DFT results

| crystal | space group | theory | result |
|---|---|---|---|
| Cs<sub>2</sub>HgSn<sub>3</sub>Se<sub>8</sub> | P2<sub>1</sub>2<sub>1</sub>2<sub>1</sub>, orthorhombic | DFT (PBE) | unit cell volume (Z = 4) 2118 Å³ |
| Ti2Fe3BiSb | Fd-3m | DFT (PBEsol) | cell volume (112 atoms) 1716 Å³; volume per atom 15.32 Å³ |
| AgAl<sub>3</sub> | P-6m2, hexagonal | EAM (force field) | volume of the unit cell 67.31 Å³; number of formula units Z 1; volume per atom 16.83 Å³ |
| TaW2N3 | R32 | DFT (PBEsol) | volume of the unit cell (hexagonal axes, Z = 3) 184.9 Å³ |